Calculated properties

Fe₂S₂Se in P1 | r2SCAN+rVV10 | magnetic moment per formula unit: 0.00 μB